crystal & space group & method & current-weighted MFP at 300 K [nm] & conductivity spin polarization (σ_maj − σ_min)/(σ_maj + σ_min) [%] \\
\hline
cubic Al3 B6 Co20 & Fm-3m, #225 & DFT (PBEsol) & 7.0 & 63 \\